Compound; Space group; Theory; Result
LiUSnS4; Imma; r²SCAN+rVV10; "unit cell volume 693.8 Å³; number of atoms in the cell 28; volume per atom 24.78 Å³"
MgCdZr2Ni4In2; Amm2; PBEsol; "unit cell volume (20 atoms) 330.6 Å³; volume per atom 16.53 Å³"
MgSn5; C2/m; r2SCAN; volume of the unit cell (Z = 2) 312.5 Å³
CuScSe2; P3m1; PET-OMAD-S+D3(BJ) (machine-learned potential); unit cell volume (Z = 1) 77.79 Å³
MgY3O; Pm-3m; r2SCAN; volume of the unit cell (5 atoms) 113.0 Å³
NaCu3Sb2; R-3m; r2SCAN; "unit-cell volume (hexagonal axes, 18 atoms) 364.7 Å³; volume per atom 20.26 Å³"
Ag7Si2; P-3m1; r2SCAN; unit cell volume (Z = 1) 152.9 Å³
ScHf4; I4/m; rev-vdW-DF2; cell volume (10 atoms) 219.8 Å³